Calculations on tetragonal LiMgCdAlTe4 (space group I-4) with r2SCAN+rVV10 yield a cell volume V of 505.3 Å³, a number of formula units Z of 2 and a volume per atom of 31.58 Å³.